Computed values

Compound; Space group; Functional; Result
La2SbTe; Pmmn; r2SCAN+rVV10; "elastic constant C11 99.9 GPa; elastic constant C12 14.4 GPa; elastic constant C13 62.3 GPa; elastic constant C22 150 GPa; elastic constant C23 14.2 GPa; elastic constant C33 97.6 GPa"
Ca2Ir3Ga5; Ibam; r2SCAN meta-GGA; "elastic constant C44 58.5 GPa; elastic constant C55 47.3 GPa; elastic constant C66 43.4 GPa"
ZrV2Al5; I4/mmm; r2SCAN meta-GGA; "elastic constant C11 160 GPa; elastic constant C12 90.2 GPa; elastic constant C13 61.2 GPa; elastic constant C33 179 GPa; elastic constant C44 112 GPa; elastic constant C66 116 GPa"
CaPtAg; Imma, no. 74; r2SCAN meta-GGA; "elastic constant C44 52.9 GPa; elastic constant C55 50.8 GPa; elastic constant C66 29.1 GPa"